Simulation summary

| crystal | symmetry | functional | result |
|---|---|---|---|
| trigonal Ti7Si3N9 | P3m1, no. 156 | r²SCAN | unit cell volume (Z = 1) 197.8 Å³ |
| rhombohedral NaLiNb2O6 | R3, no. 146 | LDA | unit cell volume (hexagonal axes) 328.7 Å³; number of formula units Z 3; volume per atom 10.96 Å³ |